1. tetragonal BCu2InSe4 [I-4], (102) surface plane, outermost layer Se, subsurface Cu2InBSe2, from the bulk band edges: HSE06 E_vac − E_VBM 5.70 eV
2. RbF·H2O [Pnma], (101) surface, ending in RbO2 over 2 H, from the bulk band edges: HSE06 E_vac − E_VBM 7.86 eV
3. cubic Ba2HfO6Pt [Fm-3m], (110) surface plane, outermost layer a half layer of O, subsurface Ba2PtHfO2, from the bulk band edges: HSE06 E_vac − E_VBM 6.69 eV
4. monoclinic CuGeO3 [P2_1/c], (100) surface plane, outermost layer a half layer of O, subsurface a half layer of Ge, a half layer of O and O, from the bulk band edges: r²SCAN E_vac − E_VBM 6.72 eV
5. rhombohedral O16Sr2Zr7 [R-3], (01-12) surface plane, outermost layer a half layer of ZrO2, subsurface O, from the bulk band edges: r²SCAN E_vac − E_VBM 6.47 eV
6. rhombohedral Ga2SSe [R3m], 2D sheet, N = 3 layers: r2SCAN+D3(BJ) (remark: doubtful) E_vac − E_VBM 5.45 eV
7. wurtz-stannite CdCu2Se4Si, (010) surface plane, outermost layer 2 Se, subsurface 2 Cu, from the bulk band edges: r²SCAN E_vac − E_VBM 4.98 eV
8. orthorhombic O3ScY [Ibca], (111) surface plane: r²SCAN E_vac − E_VBM 5.85 eV
9. wurtzite-stannite Cu2CdGeS4 [Pmn21], (010) surface: r²SCAN E_vac − E_VBM 5.25 eV
10. orthorhombic Gd2IrO6 [P2_12_12_1], (001) surface plane, outermost layer O, subsurface O, O and Ir, from the bulk band edges: HSE06 E_vac − E_VBM 7.70 eV
11. Gd3NbO7 [P-1], (102) surface, ending in O over O and O, from the bulk band edges: HSE06 E_vac − E_VBM 7.23 eV
12. triclinic LaNiO4 [P-1], (110) surface plane, outermost layer O, subsurface O and LaNi, from the bulk band edges: r2SCAN+U E_vac − E_VBM 5.38 eV
13. monoclinic K2MnP2S6 [P2_1/c], (001) surface plane, outermost layer 2 S, subsurface P, from the bulk band edges: r2SCAN+rVV10 E_vac − E_VBM 5.68 eV
14. Sr2CoReO6 [P21/c], (010) surface, 5.5 Å film: HISS (remark: not the ground state; doubtful) E_vac − E_VBM 5.86 eV
15. tetragonal GaO6SbSr2 [I4/m], (001) surface plane, outermost layer Sr2O2, subsurface GaSbO4, from the bulk band edges: r²SCAN E_vac − E_VBM 4.14 eV
16. Al2Ge2O7 [C2/c], (11-1) surface, ending in 2 O over AlO, from the bulk band edges: r²SCAN E_vac − E_VBM 8.14 eV